Simulation summary

PET-OMat-S (machine-learned potential) gives Ca2LuS3 in P-3m1 a lowest optical phonon at the zone centre (negative if imaginary) of 99.31 cm⁻¹.

PET-OMAD-S (machine-learned potential) gives Nb2WAl in Fm-3m a lowest optical phonon at the zone centre (negative if imaginary) of 146.3 cm⁻¹.